Crystal	Symmetry	Method	Result
Al3GaSb4	#215	PBE	volume of the unit cell 240.1 Å³; number of formula units Z 1; volume per atom 30.02 Å³
C9H10Br2O	P-1	r2SCAN+rVV10	unit cell volume 473.4 Å³; number of formula units Z 2
Cs4Pd2Te3Se	#6	r2SCAN+rVV10	unit cell volume 358.4 Å³; number of atoms in the cell 10; volume per atom 35.84 Å³
hafnium germanate (HfGeO4)	#65	revPBE	unit cell volume (Z = 2) 139.4 Å³
LaNiAg	Cmcm	r2SCAN	unit cell volume 255.0 Å³; number of atoms in the cell 12
alpha-manganese molybdate	#12	r2SCAN+U	unit cell volume (48 atoms) 690.2 Å³
rock-salt BaTe	Fm-3m	PET-OMat-S (machine-learned potential)	volume of the conventional unit cell 356.5 Å³; number of formula units Z 4
Ti2W3	#69	PBE	unit cell volume 323.5 Å³; number of formula units Z 4
B2AsSb	R3m	r2SCAN	volume of the conventional unit cell (hexagonal axes) 191.4 Å³; number of atoms in the cell 12
VMo3N4	#164	r2SCAN	cell volume V (Z = 1) 77.62 Å³
Pt3Cd7	#44	r2SCAN	unit-cell volume (80 atoms) 1762 Å³
L10 PtHg	-	LDA	unit cell volume (Z = 1) 33.48 Å³
GaAl2NP2	#156	PBE	unit-cell volume 103.9 Å³; number of atoms in the cell 6
Ca2MgPt4Ge3	#115	MACE-MPA-0 (machine-learned potential)	unit cell volume 192.9 Å³; number of formula units Z 1
AuPd2AgSn2	#156	PBEsol	unit-cell volume (6 atoms) 105.5 Å³
Mg5HgTl3Al	P4mm	PBE	cell volume V 233.7 Å³; number of atoms in the cell 10
barium aluminum niobate (Ba2AlNbO6)	#225	rMS-RPBEl	unit cell volume 517.4 Å³; number of atoms in the cell 40
Be4P2O5F8	#5	PBE	unit-cell volume 864.9 Å³; number of formula units Z 2
Ba2SrIn2As4	C2/m	HSE06	unit cell volume 544.8 Å³; number of atoms in the cell 18
Cd4PdPtCu6	R-3m	PBEsol	unit cell volume (hexagonal axes) 535.8 Å³; number of atoms in the cell 36
KMg2Cd2P3	#166	r2SCAN	volume of the conventional unit cell (hexagonal axes) 570.9 Å³; number of formula units Z 3; volume per atom 23.79 Å³
Ga3Sn	#225	r2SCAN	unit cell volume 331.4 Å³; number of atoms in the cell 16
C18H12CuS12	#2	r2SCAN+rVV10	cell volume (Z = 1) 532.5 Å³
RbHgF3	#62	r2SCAN	volume of the unit cell 365.4 Å³; number of formula units Z 4